Calculated properties

rock salt yttrium arsenide; DFT-PBEsol (remark: doubtful); unit cell volume (8 atoms): 190.1 Å³
beryllium carbonate [No. 91]; DFT (r2SCAN); conventional cell volume: 202.2 Å³; number of atoms in the cell: 20
TiWS₄ [No. 149]; r²SCAN+rVV10; unit cell volume: 1387 Å³; number of formula units Z: 12; volume per atom: 19.26 Å³
Hf₂SnS₄Se₂ [No. 164]; rVV10; unit-cell volume (Z = 1): 218.5 Å³